First-principles data

DFT-r2SCAN predicts that In$_4$AuLi in I4/mcm, tetragonal has a volume of the unit cell (Z = 4) of 534.5 Å³.

DFT-r2SCAN predicts that InFeRuV in F$\bar{4}$3m, cubic (remark: doubtful: a missing or small moment may come from starting with too little spin, or none) has a volume of the unit cell (16 atoms) of 223.5 Å³.

DFT-HSE06 gives Al$_3$In$_3$P$_5$As in Cm, monoclinic a volume of the unit cell of 560.4 Å³ and a number of formula units Z of 2.

DFT-r2SCAN predicts that FePdNi3 in P-1 has a volume of the unit cell (10 atoms) of 117.9 Å³.

PBE+D3(BJ) predicts that VLuAs$_2$Cl$_2$ in Pm, monoclinic has a volume of the unit cell (6 atoms) of 137.3 Å³ and a volume per atom of 22.88 Å³.

HSE06+D3 gives hexagonal barium iodide a volume of the unit cell (9 atoms) of 356.2 Å³.

SevenNet-0+D3(BJ) (machine-learned potential) gives LiCsS$_2$ in P3m1, trigonal a volume of the unit cell of 466.9 Å³, a number of formula units Z of 4 and a volume per atom of 29.18 Å³.

PET-OMat-S (machine-learned potential) gives ordered Ga$_{1.5}$Al$_{0.5}$NAs in P1, triclinic a volume of the unit cell of 136.3 Å³ and a number of atoms in the cell of 8.

DFT-r2SCAN predicts that Pb5Zr2Ti3O15 in Pmm2 has a volume of the unit cell of 342.8 Å³ and a number of atoms in the cell of 25.

DFT-PBE predicts that GaIn$_2$NSb$_2$ in P3m1, trigonal has a volume of the unit cell (Z = 1) of 163.7 Å³.

DFT-r2SCAN predicts that Heusler ZrNi2Ga in Fm-3m has a volume of the unit cell of 222.8 Å³ and a number of formula units Z of 4.

DFT (LDA) gives CsHS (cesium hydrosulfide) in I4/m, tetragonal a volume of the unit cell of 547.1 Å³, a number of atoms in the cell of 24 and a volume per atom of 22.79 Å³.

DFT-PBEsol predicts that RhSrP in P$\bar{6}$m2, hexagonal has a volume of the unit cell (3 atoms) of 62.83 Å³.

DFT-HSE06 predicts that HfZrTi6Ge4 in Amm2 has a volume of the unit cell of 407.5 Å³, a number of formula units Z of 2 and a volume per atom of 16.98 Å³.

DFT-PBEsol predicts that ZnSnSe$_2$ in P4/mmm, tetragonal has a volume of the unit cell (4 atoms) of 89.78 Å³ and a volume per atom of 22.44 Å³.

MACE-MPA-0 (machine-learned potential) predicts that Na$_4$H$_3$F in P4/mmm, tetragonal has a volume of the unit cell (Z = 1) of 109.7 Å³ and a volume per atom of 13.71 Å³.

r2SCAN+rVV10 gives C11H13N2O5PZn in P21 a volume of the unit cell (Z = 2) of 630.3 Å³.

PET-OMat-S+D3(BJ) (machine-learned potential) gives GaAuS$_2$ in I$\bar{4}$2d, tetragonal a volume of the unit cell of 336.3 Å³, a number of atoms in the cell of 16 and a volume per atom of 21.02 Å³.

r2SCAN+rVV10 predicts that Bi$_2$SbTe$_3$ in P$\bar{3}$m1, trigonal has a volume of the unit cell of 411.8 Å³ and a number of atoms in the cell of 12.

r2SCAN+U gives Mn$_3$BaO$_6$ in P2$_1$/c, monoclinic a volume of the unit cell of 1033 Å³ and a number of formula units Z of 8.

PET-OMat-S+D3(BJ) (machine-learned potential) predicts that AlScN$_2$ in R3m, rhombohedral has a volume of the unit cell (hexagonal axes) of 148.4 Å³ and a number of formula units Z of 3.

DFT-PBEsol gives IrCo$_3$ in P$\bar{6}$m2, hexagonal a volume of the unit cell of 46.42 Å³ and a number of formula units Z of 1.

r2SCAN+rVV10 gives AlCdSbTe in Pmn2$_1$, orthorhombic a volume of the unit cell of 252.5 Å³, a number of atoms in the cell of 8 and a volume per atom of 31.56 Å³.

DFT-r2SCAN predicts that ZrTaNb2 in Fm-3m has a volume of the unit cell (16 atoms) of 304.5 Å³.

GFN1-xTB (tight binding) predicts that zinc-blende aluminum phosphide in F$\bar{4}$3m, cubic has a volume of the unit cell of 172.1 Å³ and a number of atoms in the cell of 8.

DFT-PBEsol predicts that Rb2FCl in P4/mmm has a volume of the unit cell of 119.1 Å³ and a number of formula units Z of 1.

SG4 predicts that Zr$_2$MgGe in P4/mmm, tetragonal has a volume of the unit cell of 76.73 Å³ and a number of formula units Z of 1.

r2SCAN+D3(BJ) predicts that Pt$_2$ZrVS$_8$ in P3m1, trigonal has a volume of the unit cell of 231.5 Å³ and a number of atoms in the cell of 12.

DFT-HSE06 gives Ga3Al2As2Sb3 in I-4m2 a volume of the unit cell of 529.6 Å³ and a number of atoms in the cell of 20.

PET-OMat-S (machine-learned potential) gives ordered ZnS$_{0.75}$Te$_{0.25}$ in P$\bar{4}$m2, tetragonal a volume of the unit cell of 178.9 Å³, a number of atoms in the cell of 8 and a volume per atom of 22.36 Å³.

HISS gives Co2CuAl in I4/mmm (remark: doubtful: the cell isn't fully relaxed) a volume of the unit cell (8 atoms) of 101.0 Å³ and a volume per atom of 12.62 Å³.

EAM (force field) gives PtCo in Pm$\bar{3}$m, cubic a volume of the unit cell (2 atoms) of 24.86 Å³.